First-principles data

Within r2SCAN, V5Mo4Au (P4/mmm) is found to have an electronic DOS at the Fermi energy of 0.64 per eV per atom.
Within r²SCAN+U+rVV10, the Cl1 H1 Mn1 O1 (101) surface (Pnma) (outermost layer Cl, subsurface Cl and H) is found to have a calculated surface gap of 3.27 eV.